DFT results

r2SCAN meta-GGA gives ZrTiNi (space group No. 129) an average volume per atom of 17.3 Å³/atom.
r2SCAN meta-GGA gives ScHfAu₂ (space group No. 123) a principal component of the electric field gradient at the scandium site of 1.05 ×10²¹ V/m², an asymmetry parameter of the electric field gradient at Sc of 0.00, a Sc quadrupolar coupling constant C_Q (absolute value) of 5.57 MHz, a highest NQR transition frequency for Sc of 1.19 MHz, a principal component of the electric field gradient at the hafnium site of -5.93 ×10²¹ V/m² and an asymmetry parameter of the electric field gradient at Hf of 0.00.
r²SCAN+rVV10 predicts that BiSiTe3 (space group R-3) has an average Bi Bader charge of 0.80 e, an average Si Bader charge of 0.71 e and an average Te Bader charge of -0.50 e.
r2SCAN meta-GGA gives HfScZn₂ (space group No. 225) a computed E_gap of 0.00 eV.
HSE06 hybrid DFT gives MoTeSe (space group P63mc) a minimum vertical separation between the two lowest conduction bands near the CBM (HSE06, up to 5 eV) of 0.49 eV and a HSE06-calculated limited DOS effective mass of electrons of 1.52 m₀.
r2SCAN meta-GGA predicts that HT-TiPtGe (space group Pnma) has an average Ti Bader charge of 1.46 e, an average Pt Bader charge of -1.19 e and an average Ge Bader charge of -0.27 e.
r²SCAN+U+rVV10 predicts that Cs₂GaTiBr₆ (space group No. 71) has a ΔE_hull of 54 meV atom⁻¹ and a theoretical density of 4.25 g/cm3.
r2SCAN meta-GGA gives the interface between TaRu and Si(111) an interfacial energy of -0.13 J/m².
r²SCAN+U predicts that Mn₅(SO₃)₂(SO₄)(OH)₄·2H₂O (space group No. 11) has a Mn 3d electron count per atom (filled states) of 5.2, an occupied Mn 3d band centre relative to the VBM of -2.53 eV, a H 1s electron count per atom (filled states) of 0.3, an occupied H 1s band centre relative to the VBM of -8.00 eV, a S 3p electron count per atom (filled states) of 1.8 and an occupied S 3p band centre relative to the VBM of -6.64 eV.
r²SCAN+rVV10 gives CsBiHgCl₆ (space group No. 149) a principal component of the electric field gradient at the cesium site of -3.18 ×10²¹ V/m², an asymmetry parameter of the electric field gradient at Cs of 0.00, a Cs quadrupolar coupling constant C_Q (absolute value) of 0.264 MHz, a highest NQR transition frequency for Cs of 0.057 MHz and an asymmetry parameter of the electric field gradient at Bi of 0.00.
r²SCAN+rVV10 predicts that Na2LiNpCl8 (space group P2/m) has a site-resolved magnetic moment (Np) of 2.18 μB.
r²SCAN+rVV10 gives InSnSe₃ (space group No. 2) an elastic constant C45 of -0.4 GPa, an elastic constant C46 of 1.3 GPa and an elastic constant C56 of -0.9 GPa.
r²SCAN with HSE06 band edges gives substitutional titanium on the tantalum site in Li₈TaNb₇O₂₄ (space group No. 146) (remark: further charges may be stable) a free-to-bound emission linewidth at 300 K (electron capture in charge state 0) of 0.71 eV.
r2SCAN meta-GGA gives CrFePt₆ (space group No. 123) a size of the spin moment per chromium atom with spin-orbit interaction included of 3.27 μB and a size of the spin moment per iron atom with spin-orbit interaction included of 3.52 μB.
r²SCAN+rVV10 with HSE06 band edges predicts that P4/nmm LaOBr(001) on R-3m GaGeTe(0001) has a VBO (LaOBr relative to GaGeTe) of -3.11 eV and a CBO (LaOBr relative to GaGeTe) of 1.11 eV.
r2SCAN meta-GGA predicts that antifluorite Rb₂O has a bulk modulus B of 28 GPa.
HSE06 hybrid DFT gives WRu₂Zn (space group No. 225) (at 10 GPa) a lowest zone-centre optic mode frequency (negative when imaginary) of 154.4 cm-1.
r2SCAN meta-GGA gives Hf₃NiGa₂Al₃ (space group No. 189) a bulk modulus B of 137 GPa.
r²SCAN+rVV10 predicts that BaSrMgSbAs (space group No. 36) has a shortest Mg–As bond length of 2.82 Å, a shortest Mg–Sb bond length of 2.83 Å, a shortest Sr–Sb bond length of 3.24 Å and a shortest Ba–As bond length of 3.30 Å.
r²SCAN+rVV10 gives BaLaAuSe₃ (space group No. 11) a ΔE_hull of 53 meV atom⁻¹, a cohesive energy of the solid of 4.83 eV/atom, a theoretical density of 6.65 g/cm3 and a formation energy E_f calculated with spin–orbit coupling (SOC) of -1.762 eV/atom.
r2SCAN meta-GGA predicts that Hf₅Rh₂In₄ (space group No. 55) has a principal component of the electric field gradient at the rhodium site of 9.06 ×10²¹ V/m² and an asymmetry parameter of the electric field gradient at Rh of 0.40.
DFT-LDA gives Sr₂CdH₆ (space group No. 225) a heat of formation of -0.41 eV/atom.
r²SCAN+rVV10 gives C₈H₁₃NO₃S (space group No. 4) a bulk modulus B of 14 GPa.
HSE06+D3 gives beta-HgS a magnetization M of 0.00 μB per atom.